Simulation summary

We ran r2SCAN+rVV10 on NaYbCl4 [P2/c] and found that its magnitude of the Yb spin magnetic moment with spin-orbit coupling is 0.80 μB.